First-principles data

[PET-MAD-S 1.6 (machine-learned potential)] CaHgBr2 (R-3m): volume of the conventional unit cell (hexagonal axes) = 456.0 Å³, number of atoms in the cell = 12
[r2SCAN+D3] AgITe3 (Pmna): volume of the conventional unit cell (20 atoms) = 686.2 Å³
[PBE+rVV10L] simple cubic Ge (Pm-3m): volume of the conventional unit cell = 19.87 Å³, number of atoms in the cell = 1
[PET-OMat-S (machine-learned potential)] Sc2AlN3 (C2/m): volume of the conventional unit cell = 253.5 Å³, number of formula units Z = 4
[PET-OMat-S (machine-learned potential)] Pt3Ni5Ge3Si5 (Cm): volume of the conventional unit cell = 446.9 Å³, number of formula units Z = 2, volume per atom = 13.97 Å³
[DFT (r2SCAN)] GaIn3Pd8Sc2Zn2 (Immm): volume of the conventional unit cell = 522.5 Å³, number of formula units Z = 2, volume per atom = 16.33 Å³
[SOGGA] PtTe5 (P2/m): volume of the conventional unit cell = 164.8 Å³, number of atoms in the cell = 6, volume per atom = 27.47 Å³
[DFT (PBEsol)] ordered Hf0.125Ti0.875Si (Fmmm): volume of the conventional unit cell (64 atoms) = 928.4 Å³
[DFT-LDA] Co3NiSi8 (R-3m): volume of the conventional unit cell (hexagonal axes, Z = 3) = 442.0 Å³, volume per atom = 12.28 Å³
[DFT (r2SCAN)] La2NiCu3 (Pmm2): volume of the conventional unit cell (6 atoms) = 121.3 Å³
[r2SCAN+rVV10] Nb3VSe8 (R-3m): volume of the conventional unit cell (hexagonal axes, 36 atoms) = 807.5 Å³
[r2SCAN+rVV10] CuGaGeP3 (P2221): volume of the conventional unit cell = 907.7 Å³, number of formula units Z = 8, volume per atom = 18.91 Å³
[DFT (r2SCAN)] Cu5Pt2 (C2/m): volume of the conventional unit cell (14 atoms) = 177.4 Å³
[DFT (r2SCAN)] BaBiCuTe3 (Cmcm): volume of the conventional unit cell (24 atoms) = 776.0 Å³
[r2SCAN+U] AlFeO6Rh2 (P-6m2): volume of the conventional unit cell (Z = 1) = 103.5 Å³, volume per atom = 10.35 Å³
[DFT (r2SCAN)] BaPd (Cmcm): volume of the conventional unit cell = 245.1 Å³, number of atoms in the cell = 8